Simulation summary

CdMn2SnO6 (R3); PBEsol; volume of the conventional unit cell (hexagonal axes): 336.0 Å³; number of atoms in the cell: 30
AlSe (aluminium monoselenide) (Pnnm); PBEsol; unit cell volume (Z = 4): 209.1 Å³; volume per atom: 26.14 Å³
BaMn3O6 (C2/m); r2SCAN; unit cell volume (Z = 4): 459.6 Å³
Sr3Pb2Ta4O15 (P-3c1); HSE06; unit cell volume: 642.7 Å³; number of formula units Z: 2
PtAu5 (P-62m); PET-MAD-S 1.6 (machine-learned potential); unit cell volume (Z = 1): 104.6 Å³; volume per atom: 17.43 Å³
Sc3Ni5Cu7Cd3 (Amm2); r2SCAN+rVV10; volume of the unit cell: 525.2 Å³; number of atoms in the cell: 36; volume per atom: 14.59 Å³
Cs5KP2 (P-6m2); PBEsol; volume of the unit cell (8 atoms): 334.5 Å³
BaSrCa3Te5 (Cm); BEEF-vdW; conventional cell volume: 737.4 Å³; number of formula units Z: 2